DFT results

r²SCAN gives the Ca-Pd-Pt-Al compound Ca2PdPt3Al4 (P-4m2) a Ca-3d N(EF) per eV per Ca atom of 0.35, a Pd-4d N(EF) per eV per Pd atom of 0.28, a Pt-5d N(EF) per eV per Pt atom of 0.24 and an Al-3p N(EF) per eV per Al atom of 0.46.